Computed values

1. hexagonal titanium aluminide (space group P6̄m2): EAM (force field) conventional cell volume 33.16 Å³, number of atoms in the cell 2